Calculated properties

Calculations on rhombohedral As3Ga2In5Sb4 [R3m] with DFT (PBEsol) (remark: doubtful) yield a lattice thermal conductivity parallel to c (300 K) of 5.283 W/m-K.